Simulation summary

Q: What does r²SCAN give for WMoN4 in #187?
A: The volume of the conventional unit cell is 57.06 Å³ and the number of atoms in the cell is 6.

Q: What does MACE-MPA-0 (machine-learned potential) give for MoGeSi in #123?
A: The unit cell volume is 87.36 Å³, the number of formula units Z is 2 and the volume per atom is 14.56 Å³.

Q: What does r²SCAN give for LaIrH6 in #166?
A: The conventional cell volume (hexagonal axes) is 225.4 Å³ and the number of formula units Z is 3.

Q: What does r²SCAN give for Ru3RhAl4 in Cmmm?
A: The unit cell volume is 211.7 Å³ and the number of formula units Z is 2.

Task: estimate the HSE06 result for Ag3TaS3Se in R3m.
Answer: unit cell volume (hexagonal axes, 24 atoms) 708.3 Å³ and volume per atom 29.51 Å³

Task: estimate the r²SCAN result for VPt2Ag in #123.
Answer: unit-cell volume 60.40 Å³ and number of formula units Z 1

Task: estimate the PBEsol result for NaCaLaH6 in #143.
Answer: unit-cell volume 110.1 Å³, number of formula units Z 1 and volume per atom 12.23 Å³

Task: estimate the LDA result for ZnPo in F-43m.
Answer: cell volume 247.8 Å³, number of formula units Z 4 and volume per atom 30.98 Å³

Task: estimate the MACE-MPA-0 (machine-learned potential) result for ZnPdP in #216.
Answer: unit-cell volume 195.4 Å³ and number of formula units Z 4

Q: What does MACE-MPA-0 (machine-learned potential) give for MgO in #136?
A: The unit-cell volume is 101.6 Å³, the number of formula units Z is 4 and the volume per atom is 12.70 Å³.

Task: estimate the r2SCAN+D4+SOC result for Ag2ZnSiTe4 in #121.
Answer: conventional cell volume 473.1 Å³, number of formula units Z 2 and volume per atom 29.57 Å³

Task: estimate the SevenNet-0 (machine-learned potential) result for Sc5Ni4Zn in #123.
Answer: unit cell volume 163.8 Å³, number of formula units Z 1 and volume per atom 16.38 Å³

Q: What does r²SCAN give for Ti2NbCo6Ga3 in #71?
A: The unit-cell volume (24 atoms) is 298.8 Å³ and the volume per atom is 12.45 Å³.

Q: What does r2SCAN+D4 give for Al2SSe in #187?
A: The cell volume is 188.1 Å³ and the number of formula units Z is 2.

Task: estimate the HSE12+SOC result for NbAu in #11.
Answer: unit cell volume (Z = 2) 69.75 Å³

Task: estimate the PBEsol result for Y3Hg4Al2 in #12.
Answer: cell volume V (Z = 2) 401.0 Å³

Q: What does MS0 give for NaSrHfBiO6 in #216?
A: The cell volume V is 558.1 Å³ and the number of atoms in the cell is 40.

Q: What does SevenNet-l3i5 (machine-learned potential) give for Mg2Al in Pnma?
A: The unit cell volume (12 atoms) is 249.5 Å³.

Task: estimate the r²SCAN result for tetragonal perovskite NaTaO3.
Answer: unit cell volume (Z = 2) 118.8 Å³

Task: estimate the vdW-DF-cx result for CaNiAgSi2 in #22.
Answer: unit-cell volume (20 atoms) 342.0 Å³

Task: estimate the r²SCAN result for WRhIr2 in #40.
Answer: unit cell volume 229.0 Å³ and number of atoms in the cell 16

Task: estimate the SG4 result for GaGe2Sb in #122.
Answer: cell volume V 411.0 Å³, number of formula units Z 4 and volume per atom 25.68 Å³

Task: estimate the HISS result for RuNiZnGa in #216.
Answer: volume of the conventional unit cell (Z = 4) 199.4 Å³

Q: What does PET-MAD-S 1.6 (machine-learned potential) give for RbIF in I4/mmm?
A: The unit cell volume (Z = 4) is 363.2 Å³.

Task: estimate the r2SCAN+rVV10 result for SbI2Cl in #1.
Answer: cell volume V 310.9 Å³ and number of formula units Z 2

Task: estimate the PBE+D3(BJ) result for Janus SnSSe in P3m1.
Answer: cell volume (Z = 1) 71.78 Å³

Task: estimate the PET-MAD-S 1.6+D3(BJ) (machine-learned potential) result for chalcopyrite CuInS2 in #122.
Answer: unit cell volume 333.7 Å³ and number of formula units Z 4

Task: estimate the PBEsol result for ZnSnN2 in #216.
Answer: volume of the unit cell 878.1 Å³, number of atoms in the cell 64 and volume per atom 13.72 Å³

Q: What does SevenNet-0 (machine-learned potential) give for Zn2GaAl3O8 in #8?
A: The volume of the unit cell is 288.6 Å³, the number of atoms in the cell is 28 and the volume per atom is 10.31 Å³.

Task: estimate the LDA result for W2MoO9 in #123.
Answer: volume of the unit cell 162.6 Å³, number of formula units Z 1 and volume per atom 13.55 Å³

Q: What does r²SCAN give for ZrSnO4 in #109?
A: The cell volume V (24 atoms) is 300.5 Å³ and the volume per atom is 12.52 Å³.

Task: estimate the r²SCAN result for Hf3ZrRh2 in #123.
Answer: volume of the unit cell 113.4 Å³ and number of formula units Z 1